Simulation summary

DFT-LDA predicts that In2Ga2PSbAsN in Pm has a unit cell volume (Z = 1) of 176.0 Å³ and a volume per atom of 22.00 Å³.
PET-OMAD-S (machine-learned potential) gives W3Mo in P2/m a cell volume V of 62.47 Å³ and a number of atoms in the cell of 4.